ZnBeO₂ (I4̄2d), temperature: 300, mass of: Be, mass: 65.4 / Boltzmann equation in r²SCAN, with Be's mass set to 65.4 / average lattice thermal conductivity at 300 K (BTE, r2SCAN) with the atomic mass of one element changed: 29.79 W/m·K / lattice thermal conductivity along the most conductive direction at 300 K (BTE, r2SCAN, atomic mass of one element changed): 31.70 W/m·K / lowest directional κ_L at 300 K (r2SCAN, phonon BTE, mass of one element altered): 25.98 W/m·K / lattice thermal conductivity anisotropy κ_max/κ_min at 300 K with one element's mass changed (BTE, r2SCAN): 1.22 / mean phonon thermal conductivity of the isotopically pure crystal at 300 K from the Boltzmann transport equation in r2SCAN, with the mass of one element altered: 31.08 W/m·K / average frequency-normalised phonon broadening at 300 K from Boltzmann transport in r2SCAN with a modified mass for one element: 1.21 %
AgGa₃As₂Se₂ (C2), temperature: 300, mass of: Ag, mass: 300.0 / Boltzmann equation in r²SCAN, with Ag's mass set to 300 / average lattice thermal conductivity at 300 K (BTE, r2SCAN) with the atomic mass of one element changed: 3.30 W/m·K / lattice thermal conductivity along the most conductive direction at 300 K (BTE, r2SCAN, atomic mass of one element changed): 3.71 W/m·K / lowest directional κ_L at 300 K (r2SCAN, phonon BTE, mass of one element altered): 2.95 W/m·K / lattice thermal conductivity anisotropy κ_max/κ_min at 300 K with one element's mass changed (BTE, r2SCAN): 1.26 / mean phonon thermal conductivity of the isotopically pure crystal at 300 K from the Boltzmann transport equation in r2SCAN, with the mass of one element altered: 3.33 W/m·K / average frequency-normalised phonon broadening at 300 K from Boltzmann transport in r2SCAN with a modified mass for one element: 1.60 %
Mg₂CdSe₃ (Cc), temperature: 300, mass of: Cd, mass: 65.4 / Boltzmann equation in r²SCAN, with Cd's mass set to 65.4 / average lattice thermal conductivity at 300 K (BTE, r2SCAN) with the atomic mass of one element changed: 8.34 W/m·K / lattice thermal conductivity along the most conductive direction at 300 K (BTE, r2SCAN, atomic mass of one element changed): 8.99 W/m·K / lowest directional κ_L at 300 K (r2SCAN, phonon BTE, mass of one element altered): 7.99 W/m·K / lattice thermal conductivity anisotropy κ_max/κ_min at 300 K with one element's mass changed (BTE, r2SCAN): 1.12 / mean phonon thermal conductivity of the isotopically pure crystal at 300 K from the Boltzmann transport equation in r2SCAN, with the mass of one element altered: 8.59 W/m·K / average frequency-normalised phonon broadening at 300 K from Boltzmann transport in r2SCAN with a modified mass for one element: 0.90 %
Sc₂GeS (I4₁/amd), temperature: 300, mass of: S, mass: 16.0 / Boltzmann equation in r²SCAN, with S's mass set to 16 (remark: without scattering by electrons; metallic, and in good metals electrons carry most of the heat; the lattice part leaves out scattering by electrons, so may be too high) / average lattice thermal conductivity at 300 K (BTE, r2SCAN) with the atomic mass of one element changed: 19.68 W/m·K / lattice thermal conductivity along the most conductive direction at 300 K (BTE, r2SCAN, atomic mass of one element changed): 22.19 W/m·K / lowest directional κ_L at 300 K (r2SCAN, phonon BTE, mass of one element altered): 14.65 W/m·K / lattice thermal conductivity anisotropy κ_max/κ_min at 300 K with one element's mass changed (BTE, r2SCAN): 1.51 / mean phonon thermal conductivity of the isotopically pure crystal at 300 K from the Boltzmann transport equation in r2SCAN, with the mass of one element altered: 20.72 W/m·K / BTE-calculated LTC along the a axis at 300 K using r2SCAN with one element assigned a different mass: 22.19 W/m·K
Be₄WO₇ (F4̄3m), temperature: 300, mass of: W, mass: 48.0 / Boltzmann equation in r²SCAN, with W's mass set to 48 / average lattice thermal conductivity at 300 K (BTE, r2SCAN) with the atomic mass of one element changed: 58.61 W/m·K / lattice thermal conductivity along the most conductive direction at 300 K (BTE, r2SCAN, atomic mass of one element changed): 58.61 W/m·K / lowest directional κ_L at 300 K (r2SCAN, phonon BTE, mass of one element altered): 58.61 W/m·K / lattice thermal conductivity anisotropy κ_max/κ_min at 300 K with one element's mass changed (BTE, r2SCAN): 1.00 / mean phonon thermal conductivity of the isotopically pure crystal at 300 K from the Boltzmann transport equation in r2SCAN, with the mass of one element altered: 58.95 W/m·K / average frequency-normalised phonon broadening at 300 K from Boltzmann transport in r2SCAN with a modified mass for one element: 0.53 %
Sr₅Ag₂O₈ (I4/mmm), temperature: 300, mass of: Sr, mass: 164.5 / Boltzmann equation in r²SCAN, with Sr's mass set to 164.5 / average lattice thermal conductivity at 300 K (BTE, r2SCAN) with the atomic mass of one element changed: 3.94 W/m·K / lattice thermal conductivity along the most conductive direction at 300 K (BTE, r2SCAN, atomic mass of one element changed): 4.71 W/m·K / lowest directional κ_L at 300 K (r2SCAN, phonon BTE, mass of one element altered): 3.55 W/m·K / lattice thermal conductivity anisotropy κ_max/κ_min at 300 K with one element's mass changed (BTE, r2SCAN): 1.33 / mean phonon thermal conductivity of the isotopically pure crystal at 300 K from the Boltzmann transport equation in r2SCAN, with the mass of one element altered: 3.95 W/m·K / average frequency-normalised phonon broadening at 300 K from Boltzmann transport in r2SCAN with a modified mass for one element: 2.64 %